Rh$_5$Fe in P4/mmm, at 10 GPa by PBEsol+DMFT (remark: not the ground state) -> maximum PM-phase persistent d-shell moment 1.721 Bohr magnetons, largest unscreened (instantaneous) d-shell local moment 2.396 Bohr magnetons, quasi-particle mass in units of the bare band mass 2.058
Ta$_5$VCN$_5$ in P3m1 by PBEsol+DMFT -> maximum PM-phase persistent d-shell moment 0.000 Bohr magnetons, largest unscreened (instantaneous) d-shell local moment 1.689 Bohr magnetons, quasi-particle mass in units of the bare band mass 1.021
Y$_5$CoHg$_4$ in P4/mmm by PBEsol+DMFT -> maximum PM-phase persistent d-shell moment 0.736 Bohr magnetons, largest unscreened (instantaneous) d-shell local moment 1.597 Bohr magnetons, quasi-particle mass in units of the bare band mass 1.358
BaTiRuO6 in P-31m by PBEsol+DMFT -> maximum PM-phase persistent d-shell moment 0.426 Bohr magnetons, largest unscreened (instantaneous) d-shell local moment 1.727 Bohr magnetons, quasi-particle mass in units of the bare band mass 1.128
MnCo$_3$Ga$_2$ in P$\bar{3}$m1 by PBEsol+DMFT -> maximum PM-phase persistent d-shell moment 3.369 Bohr magnetons, largest unscreened (instantaneous) d-shell local moment 3.565 Bohr magnetons
Cs2KMoBrF5 in I4mm, -3% biaxial strain in the (001) plane by PBEsol+DMFT -> maximum PM-phase persistent d-shell moment 2.864 Bohr magnetons, largest unscreened (instantaneous) d-shell local moment 2.972 Bohr magnetons
SrTiIrIn in F$\bar{4}$3m by PBEsol+DMFT -> maximum PM-phase persistent d-shell moment 0.077 Bohr magnetons, largest unscreened (instantaneous) d-shell local moment 1.695 Bohr magnetons
Pt2NiSi4 in R-3m, (10-11) surface, 9.7 Å film by PBEsol+DMFT -> maximum PM-phase persistent d-shell moment 0.045 Bohr magnetons, largest unscreened (instantaneous) d-shell local moment 0.971 Bohr magnetons, quasi-particle mass in units of the bare band mass 1.036
LiZrRhSn in F$\bar{4}$3m by PBEsol+DMFT -> maximum PM-phase persistent d-shell moment 0.000 Bohr magnetons, largest unscreened (instantaneous) d-shell local moment 1.188 Bohr magnetons
Pt$_3$Au$_3$NiSn in Amm2, on the lattice of Pd3Pt3NiSn by PBEsol+DMFT -> maximum PM-phase persistent d-shell moment 0.784 Bohr magnetons, largest unscreened (instantaneous) d-shell local moment 1.033 Bohr magnetons
Ba$_3$NiO$_4$ in R$\bar{3}$c, substitutional Zn on the Ni site, 1 in 4 by PBEsol+DMFT -> maximum PM-phase persistent d-shell moment 1.892 Bohr magnetons, largest unscreened (instantaneous) d-shell local moment 1.934 Bohr magnetons
CoPd in R$\bar{3}$m, at 9 GPa by PBEsol+DMFT -> maximum PM-phase persistent d-shell moment 1.820 Bohr magnetons, largest unscreened (instantaneous) d-shell local moment 1.940 Bohr magnetons